- Y3Mg3RhPt2 in P-62m, #189: r2SCAN imaginary dielectric function ε2 (interband only) at 3 eV 12, imaginary dielectric function ε2 (interband only) at 5 eV 5.2
- KCaBiBr6 in P-31c: r2SCAN shifted to the HSE06 gap + SOC photon energy at which the direct absorption coefficient reaches 1 μm⁻¹ 3.47 eV, computed E_onset − Eg 0.04 eV, photon energy at which the direct absorption coefficient reaches 10 μm⁻¹ 3.47 eV, α at 589 nm (direct transitions only) 0.00 per μm, ideal PCE at 0.5 μm absorber thickness (direct transitions only) 1.4 %
- Fr2PuCl6 in P-3m1, #164: r2SCAN+U local magnetic moment on Pu 3.87 μB
- Y2Ir3Si5 in Ibam, #72, neutral yttrium-site vacancy, Y-rich: r2SCAN defect formation energy (no ionic relaxation) 5.05 eV, ΔM_tot 0.0 μB
- NbCo2Ir in Cmcm, #63: r2SCAN shear modulus 120 GPa, tensile modulus 303 GPa, transverse contraction ratio 0.27, calculated density 12.7 g/cm3, bulk modulus 218 GPa, universal anisotropy index A^U 0.14
- perovskite CsCdF3: r2SCAN shifted to the HSE06 gap photon energy at which the direct absorption coefficient reaches 10 μm⁻¹ 7.43 eV, α at 589 nm (direct transitions only) 0.00 per μm, ideal PCE at 0.5 μm absorber thickness (direct transitions only) 0.0 %
- NdMnSbO in P4/nmm, #129, temperature: 300 K: r2SCAN lattice thermal conductivity along the a axis 7.7 W m⁻¹ K⁻¹, lattice thermal conductivity κl in the b direction 7.7 W m⁻¹ K⁻¹, LTC along the c-axis 3.1 W m⁻¹ K⁻¹
- Al2SeSTe in Cc: PBEsol (remark: doubtful) conduction-band effective mass 0.40 m₀